[r²SCAN+rVV10] monoclinic Tl2Te3 (thallium telluride) (Cc): 6s orbital population per Tl atom (occupied states) = 1.9, DOS-weighted average of E − E_VBM over occupied Tl 6s states = -5.13 eV, 6p orbital population per Tl atom (occupied states) = 1.1, 5s orbital population per Te atom (occupied states) = 1.8, DOS-weighted average of E − E_VBM over occupied Te 5s states = -10.96 eV, 5p orbital population per Te atom (occupied states) = 4.1
[DFT (r2SCAN)] monoclinic Tl7SbH12 (Pm): 5p orbital population per Sb atom (occupied states) = 3.3, centre of gravity of the occupied Sb 5p states with respect to the Fermi energy = -2.22 eV, 1s orbital population per H atom (occupied states) = 1.0, centre of gravity of the occupied H 1s states with respect to the Fermi energy = -7.13 eV